Calculated properties

At the r2SCAN+SOC level, YScSe3 (Pnma) shows a spin-orbit split-off energy of 0.41 eV, a magnitude of the valence-band spin splitting of 0.00 meV, a valence-band spin-splitting strength αv of 0.00 eV Å, a conduction-band spin splitting Δc of 0.00 meV and a k-linear conduction-band spin-splitting coefficient of 0.00 eV Å.
According to r2SCAN, Sc5TiAg4 (P4/mmm) has an average net Bader charge per Sc atom of 1.43 e, an average net Bader charge per Ti atom of -0.92 e and an average net Bader charge per Ag atom of -1.56 e.
At the r2SCAN+rVV10 level, Bi8Te3 (R-3m) shows a color coordinate L* of 88, an a* (CIELAB colour) of -2, a colour coordinate b* of -4 and a C* (CIELAB color) of 4.
At the GAM level, the (001) surface of IrCo2 (C2/m) (5.8 Å film) shows a magnetic moment of 1.61 μ_B/atom.
According to r2SCAN+U, Er6Mn5O18 (P21/c) (remark: 4f moments left out; the magnetic order is undecided) has a magnetic moment of 0.59 μ_B/atom.
According to r2SCAN, Gd2GeO5 (C2/c) has an electron effective mass for density of states calculations of 0.56 m₀, a 300 K effective density of conduction-band states NC of 1e+19 cm^-3, an energy offset of the next same-spin conduction band of 0.32 eV, a hole effective mass mp* of 4.3 m₀, a hole DOS mass mdh of 6.9 m₀ and a valence-band effective DOS at 300 K of 4.5e+20 cm^-3.
According to r2SCAN, the (100) face of LaCrS3 (Pnma) (S termination above La, from the bulk band edges) has a surface ionization potential of 5.44 eV.
At the r2SCAN level, ScMg2Rh3 (P-3m1) shows a formation energy of -0.73 eV/atom.
According to r2SCAN+rVV10, C12H14N4NiO6 (P-1) has a valence-band effective DOS at 300 K of 6.4e+20 cm^-3, a splitting between the top valence band and the next same-spin band of 0.26 eV and an energy offset to the valence-band maximum of the other spin channel of 0.39 eV.
At the r2SCAN level, BaSr10Ca6 (P-31m) shows a partial DOS of Ba 5d states at EF per eV and Ba atom of 1.26, a partial DOS of Sr 4d states at EF per eV and Sr atom of 0.74 and a partial DOS of Ca 3d states at EF per eV and Ca atom of 0.51.
According to r2SCAN+rVV10, K3Pu2ZrSe6 (C2/m) has an average net Bader charge per K atom of 0.79 e, an average net Bader charge per Pu atom of 1.64 e, an average net Bader charge per Zr atom of 1.98 e and an average net Bader charge per Se atom of -1.27 e.
According to r2SCAN, Mg5Zn4Al4 (I4/m) has a width of the energy range where the principal components of Re ε differ in sign of 0.00 eV and an avg. Im ε_inter for λ from 800 to 2500 nm of 67.
According to r2SCAN+D3(BJ), the (001) face of CaTiF6 (Fm-3m) (8.2 Å film) has a surface energy per unit area of 0.35 J/m².
At the r2SCAN level, BaCaPdO3 (C2/m) shows a distance to the convex hull of 50 meV atom⁻¹, a cohesive energy of 5.04 eV/atom and a volumetric mass density of 6.03 g/cm³.
At the r2SCAN level, MgCuIn (P-62m) shows a principal EFG component Vzz at the Mg site of -0.28 ×10²¹ V/m², a Mg quadrupolar asymmetry parameter ηQ of 0.64, an absolute value of eQV_zz/h at the magnesium nucleus of 1.34 MHz, a frequency of the uppermost Mg NQR line of 0.376 MHz, a principal EFG component Vzz at the In site of 9.00 ×10²¹ V/m² and an In quadrupolar asymmetry parameter ηQ of 0.14.
According to LDA, beta-RuP4 has a formation energy of -0.55 eV/atom.
According to r2SCAN, Zr3Ga3Al (C2/m) has a principal EFG component Vzz at the Al site of 1.52 ×10²¹ V/m², an Al quadrupolar asymmetry parameter ηQ of 0.46, an absolute value of eQV_zz/h at the aluminum nucleus of 5.38 MHz and a frequency of the uppermost Al NQR line of 1.56 MHz.
According to r2SCAN, PdTiF6 (R-3) (at 300 K) has a cutoff frequency for 50% of the phonon heat transport in 100 nm grains of 57 cm⁻¹ and a cutoff frequency for 90% of the phonon heat transport in 100 nm grains of 153 cm⁻¹.
According to r2SCAN, Ag2NiSnS4 (I-4) has an average volume per atom of 22.1 Å³ per atom.
At the HSE06 level, Cs2KSb (P63/mmc) shows a calculated Eg^dir of 0.99 eV, a calculated electronic band gap Eg with SOC included of 0.78 eV and a calculated lowest direct bandgap including spin-orbit interaction of 0.81 eV.
At the r2SCAN+rVV10 level, AuIn2Te (R-3m) shows a principal EFG component Vzz at the In site of 0.94 ×10²¹ V/m², an In quadrupolar asymmetry parameter ηQ of 0.00, an absolute value of eQV_zz/h at the indium nucleus of 17.5 MHz, a frequency of the uppermost In NQR line of 2.92 MHz, a principal EFG component Vzz at the Te site of 13.7 ×10²¹ V/m² and a Te quadrupolar asymmetry parameter ηQ of 0.01.
According to r2SCAN+SOC, orthorhombic perovskite BaPbO3 (remark: The undoped crystal's own electrons and holes change the coefficient by 10 μV/K or more up to 10¹⁸ per cm³ at 300 K, up to 10²⁰ at 600 K and up to 10²⁰ at 900 K, and the second set's often at heavier doping and lower temperature too. Those values, of which some even have their sign reversed, hang on the gap, and on giving electrons and holes the same relaxation time. r2SCAN usually makes a gap too narrow. HSE06 gives these bands a gap of 0.49 eV) has an intrinsic a-axis thermopower at 300 K of 112 μV/K, an intrinsic a-axis thermopower at 600 K of 17 μV/K, an intrinsic a-axis thermopower at 900 K of -31 μV/K, an undoped thermopower at 300 K with ∇T along b of -400 μV/K, an undoped thermopower at 600 K with ∇T along b of -126 μV/K and an undoped thermopower at 900 K with ∇T along b of -94 μV/K.
According to r2SCAN, Pd5Pt6Sb (Immm) has an avg. Im ε_inter for λ from 800 to 2500 nm of 60.
According to r2SCAN, HfZnAl (P-6m2) has an ε2 at 0.5 eV excluding the intraband (Drude) term of 20, an ε2 at 0.75 eV excluding the intraband (Drude) term of 19, an ε2 at 1 eV excluding the intraband (Drude) term of 22, an ε2 at 1.25 eV excluding the intraband (Drude) term of 24, an ε2 at 1.5 eV excluding the intraband (Drude) term of 21 and an ε2 at 2 eV excluding the intraband (Drude) term of 18.
According to r2SCAN, Y8PSe4S3 (R-3m) has an average net Bader charge per Y atom of 1.72 e, an average net Bader charge per P atom of -2.23 e, an average net Bader charge per Se atom of -1.54 e and an average net Bader charge per S atom of -1.79 e.
According to r2SCAN+D3(BJ), V2Cl3Br3 (P-62m) has a unit cell dimension a of 6.300 Å and a c-axis length of 5.992 Å.
At the r2SCAN level, Hf2RuSi2 (C2/m) shows an ε2 at 0.5 eV excluding the intraband (Drude) term of 39, an ε2 at 0.75 eV excluding the intraband (Drude) term of 43, an ε2 at 1 eV excluding the intraband (Drude) term of 33, an ε2 at 1.25 eV excluding the intraband (Drude) term of 25, an ε2 at 1.5 eV excluding the intraband (Drude) term of 19 and an ε2 at 2 eV excluding the intraband (Drude) term of 20.
At the CAM-B3LYP level, BaCuSeF (P4/nmm) (on the r2SCAN structure) shows a calculated Eg^dir of 5.33 eV. Experimentally, it has a band gap of 3.0 eV (P4/nmm, 298 K, bulk, undoped).
At the r2SCAN+SOC level, TiFeGa (P-62m) shows a μ_orb of Ti (spins ∥ b) of -0.008 μ_B.
At the r2SCAN level, tetragonal CrB (I41/amd) shows a ħω_p of 3.27 eV, a vF,rms of 2.66 ×10⁵ m/s, a resistivity–mean free path product (ρλ) of 13.3 ×10⁻¹⁶ Ω m², a ħω_p,min of 3.15 eV, a largest principal plasma frequency of 3.32 eV and a figure of merit ρλ along the optimal transport axis of 12.9 ×10⁻¹⁶ Ω m².
At the r2SCAN level, CrSi2 (I4/mmm) shows a lowest Γ-point phonon frequency excluding acoustic modes (imaginary reported as negative) of 321.4 cm⁻¹.
At the r2SCAN level, YCuAgSi2 (I-4m2) shows an average volume per atom of 17.0 Å³ per atom.